Computed values

With r²SCAN+rVV10, we obtain for Al<sub>2</sub>Br<sub>8</sub>RbTl (R-3, no. 148) a mean electron effective mass of 0.51 m_e.